Computed values

r²SCAN with HSE06 band edges gives F on O's site in InGa3O6 in P-1 (site 2i at 0.24 0.32 0.4, in the growth that favours it most) (remark: further charges may be stable) a defect formation energy at mid-gap of -0.94 eV.
MACE-MPA-0 (machine-learned potential) predicts that V6MnCo in Cmmm, orthorhombic (Cmmm order) has a speed of sound (shear waves, polycrystal) of 2.938 km/s and a Debye temperature from elastic constants of 423.3 K.